formula & space group & functional & result \\
\hline
tetragonal Ga$_{4}$Ti$_{2}$Hf & No. 139 & r2SCAN meta-GGA & distance to the convex hull 8 meV per atom; cohesive energy of the solid 4.40 eV/atom; total density of states (TDOS) at E$_{F}$ 0.61 per eV per atom; unenhanced Sommerfeld coefficient γ 10.08 mJ/(mol K²); density 8.03 g/cm^3; DFT+SOC formation energy -0.525 eV/atom \\
monoclinic MnSc$_{2}$Ge$_{2}$ & No. 12 & r2SCAN meta-GGA & distance to the convex hull 24 meV per atom; cohesive energy of the solid 4.55 eV/atom; total density of states (TDOS) at E$_{F}$ 0.31 per eV per atom; unenhanced Sommerfeld coefficient γ 3.65 mJ/(mol K²); density 5.31 g/cm^3 \\